Ba3Zr2Te3S4 in I4/mmm
functional: r2SCAN+rVV10
ΔEf: -1.97 eV per atom

dicesium sulfide in P-3m1
functional: r2SCAN+rVV10
ΔEf: -1.15 eV per atom
observed: Cs2S (Pnma): formation enthalpy = -359.8 kJ/mol (single crystal, 298 K)

Y-Hf-Sn compound YHfSn in Pnma
functional: r2SCAN
D_calc: 8.28 g/cm^3
E_coh: 5.12 eV per atom
DOS at EF: 0.62 per eV per atom

iron gallium sulfide (FeGaS3) in Cmc2_1
functional: r2SCAN+rVV10
net spin moment: 0.00 Bohr magnetons per atom

6H-zinc monosulfide in P6_3mc, V_{S}⁰ center (site 3 of 3), simulation box of 36 atoms
functional: PBEsol
mean outward NN displacement Δr around the defect: -0.334 angstrom
maximum atomic displacement in the host lattice: 0.534 angstrom

Mn-Pd-Au compound MnPdAu in I4mm
functional: PBE
D_calc: 12.38 g/cm^3
decomposition energy (negative if stable): 22 meV/atom
E_coh: 3.73 eV per atom
DOS at EF: 0.34 per eV per atom

NbMo in Pm-3m
functional: MS2
mean density of states in a window of roughly ±0.2 eV centred on EF: 0.582 states/eV per atom

rock-salt scandium monoantimonide in Fm-3m, biaxially strained by -1% in the (110) plane
functional: PBEsol
frequency of the lowest Γ-point optical mode (negative values denote imaginary frequencies): 220.4 cm⁻¹
λep: 0.116
electron mean free path (EMFP) at 300 K: 25.79 nm